Calculated properties

According to scattering in proportion to the density of states in r2SCAN, CuZnPS4 in I-4 (temperature: 300, doping: 19) has a Seebeck coefficient with 10¹⁹ electrons per cm³ at 300 K, with scattering in proportion to the density of states of -407 μV/K and a Seebeck coefficient with 10¹⁹ holes per cm³ at 300 K, with scattering in proportion to the density of states of 306 μV/K.

According to scattering in proportion to the density of states in r2SCAN, LiPN2 in I-42d (temperature: 300, doping: 19) has a Seebeck coefficient with 10¹⁹ electrons per cm³ at 300 K, with scattering in proportion to the density of states of -160 μV/K and a Seebeck coefficient with 10¹⁹ holes per cm³ at 300 K, with scattering in proportion to the density of states of 395 μV/K.